AlTa (space group P63/mmc)
functional: GGA-PBEsol
standard entropy at 298.15 K: 60.54 J/(mol K)

amorphous As42Ge18Te40
functional: r2SCAN+rVV10
remark: a learned potential made the glass
S_vib(300 K): 5.17 k_B per atom
zero-point energy: 24.1 meV/atom